First-principles data

beta-InSe [P6<sub>3</sub>/mmc, hexagonal], substitutional F impurity at the Se site | r2SCAN+rVV10 with HSE06 band edges (remark: further charges may be stable) | emission FWHM at 300 K for hole capture in charge state -1 0.33 eV
AgIr(SO4)2 [C2/m], Ag vacancy | r2SCAN with HSE06 band edges (remark: further charges may be stable) | 300 K emission peak width (FWHM) for capture of a CBM electron by the 0 charge state 0.59 eV
SnTiCa<sub>2</sub>Si<sub>2</sub>O<sub>10</sub> [P-1, triclinic], substitutional Al impurity at the Si site | r2SCAN with HSE06 band edges | 300 K emission peak width (FWHM) for capture of a CBM electron by the 0 charge state 0.75 eV
ordered GaAs<sub>0.875</sub>P<sub>0.125</sub> [F-43m, cubic], P self-interstitial | r2SCAN with HSE06 band edges | emission FWHM at 300 K for hole capture in charge state -1 0.27 eV
ordered AlSb<sub>0.125</sub>As<sub>0.875</sub> [F-43m, cubic], antisite As on the Al sublattice, site 16e at 0.13 0.13 0.13 | HSE06 | emission FWHM at 300 K for hole capture in charge state 0 0.23 eV
ordered Mg<sub>0.25</sub>Hg<sub>0.25</sub>Zn<sub>0.5</sub>S [I-42m, tetragonal], substitutional Fe impurity at the Mg site | r2SCAN with HSE06 band edges | 300 K emission peak width (FWHM) for capture of a CBM electron by the +1 charge state 0.33 eV
Mg<sub>3</sub>CaSiN<sub>4</sub> [I4<sub>1</sub>/a, tetragonal], vacant N site, site 16f at 0.1 0.42 0.45 | r2SCAN with HSE06 band edges (remark: further charges may be stable) | 300 K emission peak width (FWHM) for capture of a CBM electron by the +2 charge state 0.59 eV
HoNaRb<sub>2</sub>F<sub>6</sub> [I4/m, tetragonal], substitutional Mg impurity at the Na site | r2SCAN with HSE06 band edges (remark: further charges may be stable) | emission FWHM at 300 K for hole capture in charge state 0 0.74 eV